DFT results

[PET-OMat-S (machine-learned potential)] trigonal AgInOS in P3m1: conventional cell volume (Z = 1) = 80.88 Å³
[r2SCAN] cubic La2CdTl in Fm-3m: conventional cell volume = 495.8 Å³, number of formula units Z = 4
[rVV10] cubic Ti3Ru in Fm-3m (remark: doubtful): conventional cell volume = 253.1 Å³, number of formula units Z = 4
[PET-OMAD-S (machine-learned potential)] monoclinic PbSi5N8 in Pm: conventional cell volume = 159.4 Å³, number of formula units Z = 1
[r2SCAN] orthorhombic Ti5Au6Zn in Immm: conventional cell volume (Z = 2) = 403.9 Å³, volume per atom = 16.83 Å³
[r2SCAN] orthorhombic CuBiO2 in Pma2: conventional cell volume (8 atoms) = 132.6 Å³
[r2SCAN] BaFe2GeN2 in P21/m: conventional cell volume (Z = 2) = 221.5 Å³
[r2SCAN] rhombohedral Na3Sc3CrSe8 in R-3m: conventional cell volume (hexagonal axes, Z = 3) = 1067 Å³